Calculated properties

Cu2BeSnS4 [I-4] | the study of doping limits (r2SCAN+rVV10, against HSE06's band edges) | p-type dopability limit above the valence band edge 0.12 eV | n-type doping limit below the CBM 0.757 eV
orthorhombic GeSi$_5$ [Cmc2$_1$] | the study of doping limits (r2SCAN, against HSE06's band edges) | p-type dopability limit above the valence band edge -1.52 eV
orthorhombic Y$_2$Mo$_3$O$_{12}$ [Pbcn] | the study of doping limits (r2SCAN, against HSE06's band edges) | p-type dopability limit above the valence band edge 1.75 eV
ZnGa2TeS3 [P1] | the study of doping limits (r2SCAN, against HSE06's band edges) | p-type dopability limit above the valence band edge 0.84 eV | n-type doping limit below the CBM 0.84 eV | minimum of the electron and hole doping limits 0.84 eV
monoclinic LiAl$_5$Sb$_4$Te$_2$ [C2] | the study of doping limits (r2SCAN+rVV10, against HSE06's band edges) | p-type dopability limit above the valence band edge 0.57 eV | n-type doping limit below the CBM 0.59 eV | minimum of the electron and hole doping limits 0.57 eV
rhombohedral Al$_4$C$_3$ | the study of doping limits (r2SCAN, against HSE06's band edges) | p-type dopability limit above the valence band edge 0.09 eV | n-type doping limit below the CBM -0.16 eV | larger of the doping-limit offsets E$_C$ − E$_{lim}$(n) and E$_{lim}$(p) − E$_V$ 0.09 eV